[r2SCAN+U] Ta2V0.083Ni0.917O6 (P4_2/mnm, #136), chemically disordered alloy: mean absolute spin magnetic moment within Ni atomic spheres = 1.71 μB, mean absolute spin magnetic moment within V atomic spheres = 2.12 μB
[r²SCAN] Ni0.492Rh0.508 (Fm-3m), random alloy: mean absolute spin magnetic moment within Rh atomic spheres = 0.64 μB, mean absolute spin magnetic moment within Ni atomic spheres = 0.95 μB